Simulation summary

Compound & Symmetry & Theory & Effective mass of holes within the layers [m₀] & Hole DOS mass m$_{dh}$ [m₀] & Hole effective density of states (Nv) at 300 K [per cm³] & VB1–VB2 splitting in the spin channel of the VBM [eV] & Energy distance to the opposite-spin VBM [eV] \\
\hline
TiBr$_3$ & P$\bar{1}$ & r2SCAN+U+rVV10 & 8.9 & 8.7 & 6.4e+20 & 0.02 & 0.98 \\